{"formula": "tetragonal barium niobium oxide Ba2Nb4O7", "sg": "I4/mmm, tetragonal", "xc": "PBEsol", "conventional cell volume (Z = 2) [Å³]": 369.2}
{"formula": "monoclinic O12 Ru7 Si2", "sg": "C2/c, monoclinic", "xc": "LDA", "unit cell volume [Å³]": 852.2, "number of formula units Z": 4, "volume per atom [Å³]": 10.14}
{"formula": "orthorhombic In1 O4 P1", "sg": "Pnma, orthorhombic", "xc": "PET-OMAD-S (machine-learned potential)", "conventional cell volume [Å³]": 299.9, "number of atoms in the cell": 24, "volume per atom [Å³]": 12.50}
{"formula": "orthorhombic C1 Hf2 N3 Zr2", "sg": "Cmmm, orthorhombic", "xc": "MACE-MPA-0 (machine-learned potential)", "volume of the unit cell (16 atoms) [Å³]": 193.2}
{"formula": "Na4OBr2", "sg": "I4/mmm", "xc": "MACE-MPA-0 (machine-learned potential)", "volume of the conventional unit cell (14 atoms) [Å³]": 313.8, "volume per atom [Å³]": 22.41}
{"formula": "hexagonal F1 La1 Se1", "sg": "P-6m2, hexagonal", "xc": "vdW-DF2", "cell volume [Å³]": 69.10, "number of atoms in the cell": 3}
{"formula": "Bi4As2S3", "sg": "P-3m1", "xc": "r2SCAN+rVV10", "unit cell volume (Z = 1) [Å³]": 237.4}
{"formula": "tetragonal As2 O2 Te1", "sg": "I4/mmm, tetragonal", "xc": "rMS-RPBEl", "volume of the conventional unit cell [Å³]": 158.2, "number of formula units Z": 2}
{"formula": "Pb3Hg2Se2Te3", "sg": "R3m", "xc": "PET-OMat-S (machine-learned potential)", "volume of the unit cell (hexagonal axes, Z = 3) [Å³]": 924.2, "volume per atom [Å³]": 30.81}
{"formula": "monoclinic Pt6CuZn3 intermetallic", "sg": "P21/m, monoclinic", "xc": "r2SCAN", "cell volume V [Å³]": 287.0, "number of formula units Z": 2}
{"formula": "CoMnB", "sg": "Fmmm", "xc": "PBEsol", "volume of the conventional unit cell (24 atoms) [Å³]": 204.9}
{"formula": "cubic potassium strontium tin chloride KSr3SnCl3", "sg": "Pm-3m, cubic", "xc": "HSEsol", "unit-cell volume (Z = 1) [Å³]": 257.4, "volume per atom [Å³]": 32.18}